Simulation summary

We ran DFT-LDA on CdPbS2 (space group P-4m2) (on the lattice of CdHgS2) and found that its hole mass (harmonic mean over directions) is 0.606 m_e.

We ran DFT (PBE) on cubic Rb$_2$S (+1.6% biaxial strain parallel to (001), zero out-of-plane strain) (remark: doubtful) and found that its hole mass (harmonic mean over directions) is 3.024 m_e.

When rhombohedral KSe$_3$Br (space group R3m, no. 160) is calculated with r2SCAN meta-GGA (remark: doubtful), the hole mass (harmonic mean over directions) is 2.076 m_e.

When rhombohedral BaTiO3 (space group R3m) (-1.5% uniaxial strain along [0001]) is calculated with DFT-LDA, the hole mass (harmonic mean over directions) is 1.151 m_e, the energy relative to the unstrained cell is 2.678 meV/atom and the uniaxial stress, positive in tension is -4.409 GPa.

When hexagonal GaInSSe (space group P-6m2, no. 187) is calculated with PBE+D3(BJ) (remark: doubtful), the hole mass (harmonic mean over directions) is 0.386 m_e.

When trigonal Mg$_4$GeSiO$_8$ (space group P3m1, no. 156) is calculated with r2SCAN meta-GGA, the hole mass (harmonic mean over directions) is 3.845 m_e.

We ran DFT (PBEsol) on trigonal AlYScN$_3$ (space group P3m1, no. 156) (remark: doubtful: the gap is so narrow that the bands may be inverted) and found that its hole mass (harmonic mean over directions) is 0.423 m_e.

We ran revTPSS on rock-salt MgS (pressure: 5 GPa) and found that its hole mass (harmonic mean over directions) is 0.501 m_e.

When NaCl-type NaI (pressure: 1.5 GPa) is calculated with r2SCAN meta-GGA, the hole mass (harmonic mean over directions) is 0.764 m_e.

When rhombohedral AlBNAs (space group R3m, no. 160) is calculated with SCAN, the hole mass (harmonic mean over directions) is 0.303 m_e.

When rhombohedral HfSiC$_2$ (space group R3m, no. 160) (uniaxial [0001] strain of -1%) is calculated with rSCAN (remark: doubtful), the hole mass (harmonic mean over directions) is 1.388 m_e.

When rhombohedral Zn$_2$STe (space group R3m, no. 160) (uniaxial [0001] strain of -1.5%) is calculated with DFT-LDA, the hole mass (harmonic mean over directions) is 0.200 m_e, the energy relative to the unstrained cell is 1.591 meV/atom and the uniaxial stress, positive in tension is -1.451 GPa.